Simulation summary

rhombohedral Rb3NbPoSe3 (R3m, rhombohedral) by r²SCAN+rVV10 -> average Bader volume per Rb atom 30.2 Å3, average Bader volume per Nb atom 16.9 Å3, average Bader volume per Po atom 55.2 Å3, average Bader volume per Se atom 45.0 Å3